{"compound": "anti-CdI2-type dititanium oxide", "method": "r2SCAN", "root-mean-square band velocity at EF [10⁵ m/s]": 4.68, "plasma frequency along the a axis [eV]": 3.17, "plasma energy along the b direction [eV]": 3.17, "c-axis plasma energy ħω_p [eV]": 4.87}